First-principles data

r2SCAN+rVV10 gives SbAs3Te6 (space group P21/m) a net magnetic moment of 0.00 μB/formula unit.